Calculated properties

r²SCAN predicts that Al1 B2 Ti2 (space group P-6m2) has a unit cell volume (Z = 1) of 60.00 Å³ and a volume per atom of 12.00 Å³. rev-vdW-DF2 gives Ac2O2Te5 (space group Cmcm) a unit cell volume of 1048 Å³ and a number of atoms in the cell of 36. GGA-PBEsol predicts that Mg2 Mo1 O8 Sc2 W1 (space group C2/m) (remark: not the ground state) has a unit cell volume of 318.2 Å³ and a number of atoms in the cell of 28. r²SCAN gives NiSi2P3 (space group Imm2) a unit cell volume (Z = 2) of 205.7 Å³. PET-OMat-S (machine-learned potential) gives RuIr (space group P-6m2) a unit cell volume (Z = 1) of 28.27 Å³ and a volume per atom of 14.14 Å³. GGA-PBEsol predicts that ordered Zr0.5Hf0.5O2 (space group P-4m2) has a unit cell volume of 65.80 Å³ and a number of atoms in the cell of 6. GGA-PBE predicts that Cu1 O4 Pd1 Sr2 (space group I-42m) has a unit cell volume of 226.1 Å³, a number of atoms in the cell of 16 and a volume per atom of 14.13 Å³. HSE06+D3 predicts that n-butane (C4H10) has a unit cell volume (28 atoms) of 216.6 Å³ and a volume per atom of 7.735 Å³. PET-OMAD-S (machine-learned potential) predicts that Bi4 Cd1 In1 Sr2 (space group I-4m2) has a unit cell volume of 476.7 Å³, a number of formula units Z of 2 and a volume per atom of 29.79 Å³. GGA-PBEsol gives ScZrGe2As2 (space group P4mm) a unit cell volume (6 atoms) of 111.1 Å³. r²SCAN gives Cu1 I1 In2 Se3 (space group Cm) a unit cell volume (Z = 2) of 406.1 Å³ and a volume per atom of 29.01 Å³. r²SCAN predicts that Ac5 Rh2 (space group C2/c) has a unit cell volume of 974.4 Å³ and a number of formula units Z of 4. MACE-MPA-0 (machine-learned potential) gives Al1 Ga1 In2 Sb4 (space group P-4m2) a unit cell volume of 262.6 Å³ and a number of atoms in the cell of 8. r2SCAN+rVV10 predicts that Cs1 H2 Rb1 (space group R-3m) has a unit cell volume (hexagonal axes) of 343.4 Å³ and a number of formula units Z of 3. r2SCAN+rVV10 predicts that Se4 Sn1 Sr3 (space group Cmmm) has a unit cell volume (Z = 2) of 476.8 Å³. MACE-MPA-0 (machine-learned potential) gives Fe1 Ni3 (space group Pmmn) a unit cell volume (Z = 2) of 89.06 Å³.